Calculated properties

## NdIrSi (P213), (100) surface, ending in Ir over Nd
r2SCAN meta-GGA results
work function Φ: 3.59 eV

## Pnma YF3(010) on Fm-3m BaF2(110)
r2SCAN+rVV10 results
W_sep: 0.510 J m-2
smallest cross-interface atomic separation: 2.25 Å
interfacial dipole: 2.73 eV

## AlF3 (P4/nmm)
r2SCAN shifted to the HSE06 gap results
static refractive index n(0): 1.34
high-frequency dielectric constant: 1.81
589 nm refractive index: 1.35
birefringence in the long-wavelength limit: 0.000
589 nm birefringence: 0.000
Abbe coefficient: 150
experimental value: AlF3 (R-3c): refractive index = 1.38 (average index)

## tetragonal boropollucite CsSi2BO6
r2SCAN meta-GGA results
principal component of the electric field gradient at the boron site: -0.191 ×10²¹ V/m²
B-site field-gradient asymmetry parameter: 0.18
B quadrupolar coupling constant C_Q (absolute value): 0.188 MHz
highest nuclear quadrupole resonance frequency of boron: 0.094 MHz

## HgAl2O4 (I-4)
r2SCAN meta-GGA results
distance between the nearest aluminum and oxygen atoms: 1.75 Å
distance between the nearest mercury and oxygen atoms: 2.28 Å

## MgCuAl (Cmcm, No. 63)
r2SCAN meta-GGA results
⟨q_Bader⟩(Mg): 1.55 e
⟨q_Bader⟩(Cu): -2.20 e
⟨q_Bader⟩(Al): 0.65 e

## Li12As2BiP (Imm2, No. 44)
SevenNet-0 (machine-learned potential) results
v_t (polycrystal): 2.614 km s⁻¹
Θ_D (elastic): 335.4 K

## a-Ta24Ga6.4O69.6
r2SCAN+rVV10 results
remark: a learned potential made the glass
harmonic vibrational heat capacity per unit mass at 500 K: 0.371 J g⁻¹ K⁻¹
harmonic vibrational heat capacity per unit mass at 600 K: 0.385 J g⁻¹ K⁻¹

## CdAl4As4Se (R3m, No. 160), As vacancy, site 3a at 0 0 0.05
HSE06 hybrid DFT results
remark: further charges may be stable
(+3/+1) level relative to the valence band maximum: 0.41 eV
(+3/+1) level's depth below the conduction band minimum: 1.83 eV
(+1/0) level relative to the valence band maximum: 1.25 eV
(+1/0) level's depth below the conduction band minimum: 0.99 eV
(0/-1) level relative to the valence band maximum: 1.61 eV
(0/-1) level's depth below the conduction band minimum: 0.63 eV

## Cd2As3P (C2)
evGW0@PBEsol results
calculated VBM–CBM gap: 0.83 eV

## In4NAs3 (Amm2, No. 38), -0.75% biaxial strain in the (001) plane
r2SCAN meta-GGA results
electronic DOS in a window of about ±0.2 eV centered on the Fermi energy: 0.124 states/eV per atom
energy relative to the unstrained structure: 0.657 meV per atom
mean in-plane stress (negative in compression): -0.578 GPa

## ZnInON (Pca21)
HSE06 hybrid DFT results
n-type Fermi surface complexity factor N_v*K* from HSE06: 0.9
HSE06 electron effective mass along the lightest direction: 0.14 m_0
HSE06 conduction-band effective mass in the heavy-mass direction: 0.16 m_0
assured HSE06 conduction-band complexity factor: 0.9
assured electron density-of-states effective mass (HSE06): 0.14 m_0
minimum vertical separation between the two lowest conduction bands near the CBM (HSE06, up to 5 eV): 3.39 eV

## AgBi2CuO2Se2 (P-4m2, No. 115), electrons
HSE06+SOC results
thermoelectric power at 600 K and a carrier density of 1e+18 cm⁻³: -434 μV K⁻¹
thermoelectric power at 600 K and a carrier density of 1e+19 cm⁻³: -248 μV K⁻¹
thermoelectric power at 600 K and a carrier density of 1e+20 cm⁻³: -114 μV K⁻¹

## La2(HPO3)3·2H2O (P-1)
r2SCAN meta-GGA results
V/N: 11.6 Å³/atom

## Rb6Au3BrCl2 (C2/m, No. 12)
r2SCAN+rVV10 results
⟨V_Bader⟩(Rb): 29.1 Å3
⟨V_Bader⟩(Au): 51.4 Å3
⟨V_Bader⟩(Br): 47.2 Å3
⟨V_Bader⟩(Cl): 40.9 Å3

## (100) CrMnAs surface (P4/nmm, No. 129), CrMnAs termination above CrMnAs
r2SCAN meta-GGA results
magnetic moment within the atomic spheres of the uppermost Cr atoms: 3.49 μ_B
magnetic moment within the atomic spheres of the uppermost Mn atoms: 4.01 μ_B